r2SCAN run on silver oxide Ag3O in P-31m, No. 162 finished: electrons part of heat capacity = 0.4 J/(mol K)
r²SCAN+rVV10 run on rhombohedral elemental bismuth (Bi) in R-3m, No. 166 finished: electrons part of heat capacity = 0.1 J/(mol K)
r2SCAN run on strontium nickel phosphide SrNi2P2 in I4/mmm, No. 139 finished: electrons part of heat capacity = 2.0 J/(mol K)